With r2SCAN, we obtain for rhombohedral caesium iodate (CsIO3) (space group R3m, rhombohedral) an average on-site harmonic force constant for cesium of 34 N/m, an average on-site harmonic force constant for iodine of 643 N/m and an average on-site harmonic force constant for oxygen of 201 N/m.

With r2SCAN+rVV10, we obtain for orthorhombic ordered InAs0.25P0.75 (space group Amm2, orthorhombic) an average on-site harmonic force constant for indium of 140 N/m, an average on-site harmonic force constant for arsenic of 167 N/m and an average on-site harmonic force constant for phosphorus of 163 N/m.

With r2SCAN+rVV10, we obtain for tetragonal ammonium tetrafluoroaluminate (NH4AlF4) (space group P4_2/mbc, tetragonal) an average on-site harmonic force constant for nitrogen of 1047 N/m, an average on-site harmonic force constant for hydrogen of 263 N/m, an average on-site harmonic force constant for aluminum of 407 N/m and an average on-site harmonic force constant for fluorine of 157 N/m.

With r2SCAN, we obtain for CsCl-type MgRh (space group Pm-3m) an average on-site harmonic force constant for magnesium of 117 N/m and an average on-site harmonic force constant for rhodium of 120 N/m.

Calculations on monoclinic cesium metaniobate (CsNbO3) (space group P2_1/c, monoclinic) with r2SCAN yield an average on-site harmonic force constant for cesium of 38 N/m, an average on-site harmonic force constant for niobium of 557 N/m and an average on-site harmonic force constant for oxygen of 211 N/m.

Calculations on tetragonal Ca2TeF2 (space group I4/mmm, tetragonal) with r2SCAN yield an average on-site harmonic force constant for calcium of 94 N/m, an average on-site harmonic force constant for tellurium of 63 N/m and an average on-site harmonic force constant for fluorine of 83 N/m.

Calculations on α-calcium pentafluoroaluminate with r2SCAN yield an average on-site harmonic force constant for calcium of 158 N/m, an average on-site harmonic force constant for aluminum of 395 N/m and an average on-site harmonic force constant for fluorine of 144 N/m.

With r2SCAN+rVV10, we obtain for trigonal Nb3ICl7 (space group P3m1, trigonal) an average on-site harmonic force constant for niobium of 291 N/m, an average on-site harmonic force constant for iodine of 146 N/m and an average on-site harmonic force constant for chlorine of 104 N/m.

With r2SCAN, we obtain for monoclinic RuNd2NaO6 (space group P2_1/c, monoclinic) an average on-site harmonic force constant for sodium of 101 N/m, an average on-site harmonic force constant for neodymium of 193 N/m, an average on-site harmonic force constant for ruthenium of 573 N/m and an average on-site harmonic force constant for oxygen of 180 N/m.

Calculations on monoclinic MnB2O4 (space group C2/c, monoclinic) with r2SCAN+U yield an average on-site harmonic force constant for manganese of 134 N/m, an average on-site harmonic force constant for boron of 500 N/m and an average on-site harmonic force constant for oxygen of 374 N/m.

With r2SCAN, we obtain for rhombohedral Zr3Tl2OF12 (space group R-3m, rhombohedral) an average on-site harmonic force constant for thallium of 34 N/m, an average on-site harmonic force constant for zirconium of 409 N/m, an average on-site harmonic force constant for oxygen of 265 N/m and an average on-site harmonic force constant for fluorine of 117 N/m.

With r2SCAN+rVV10, we obtain for monoclinic ordered In0.5Al0.5S (space group C2/m, monoclinic) an average on-site harmonic force constant for indium of 30 N/m, an average on-site harmonic force constant for aluminum of 205 N/m and an average on-site harmonic force constant for sulfur of 133 N/m.

With r2SCAN, we obtain for orthorhombic TiTb2O5 (space group Pnma, orthorhombic) an average on-site harmonic force constant for terbium of 222 N/m, an average on-site harmonic force constant for titanium of 493 N/m and an average on-site harmonic force constant for oxygen of 202 N/m.

Calculations on tetragonal Zn2K2RbF7 (space group I4/mmm, tetragonal) with r2SCAN yield an average on-site harmonic force constant for rubidium of 63 N/m, an average on-site harmonic force constant for potassium of 44 N/m, an average on-site harmonic force constant for zinc of 174 N/m and an average on-site harmonic force constant for fluorine of 80 N/m.

With r2SCAN, we obtain for orthorhombic cobalt monoarsenide (CoAs) (space group Pnma, orthorhombic) an average on-site harmonic force constant for cobalt of 146 N/m and an average on-site harmonic force constant for arsenic of 184 N/m.

With r2SCAN, we obtain for orthorhombic InPdSr (space group Pnma, orthorhombic) an average on-site harmonic force constant for strontium of 63 N/m, an average on-site harmonic force constant for palladium of 55 N/m and an average on-site harmonic force constant for indium of 75 N/m.